Calculated properties

According to r2SCAN+rVV10, AuIn3Sb2Te2 (P-4m2) has a magnetic moment per formula unit of 0.00 μB.
At the r2SCAN+U level, MnZnF₄ (No. 115) shows a magnetic moment per formula unit of 0.00 μB.
According to DFT-r2SCAN, Be₃Pt₂Sc (No. 191) has a magnetic moment per formula unit of 0.00 μB.
At the DFT-r2SCAN level, ThPa4 (P4/nmm) shows a magnetic moment per formula unit of 0.00 μB.
At the r2SCAN+U level, CrNiTl₂F₆ (No. 139) shows a magnetic moment per formula unit of 0.00 μB.
At the DFT-r2SCAN level, Mo₂TiN₄ (No. 8) shows a magnetic moment per formula unit of 0.00 μB.
At the r2SCAN+rVV10 level, Ca2CuAg (Amm2) shows a magnetic moment per formula unit of 0.00 μB.
At the DFT (LDA) level, Pd₁₂MnHf₃ (No. 123) (remark: another spin order may be lower) shows a magnetic moment per formula unit of 4.36 μB.